Q: What does r2SCAN+U give for Ba3CaMo2O9 (C2)?
A: The distance to the convex hull is 10 meV per atom and the ρ is 6.02 g/cm3.

Task: estimate the r2SCAN+rVV10 result for K4ScPu3S8 (No. 166).
Answer: distance to the convex hull 8 meV per atom, atomization energy per atom 4.71 eV/atom, ρ 4.80 g/cm3 and SOC-corrected formation energy -1.974 eV/atom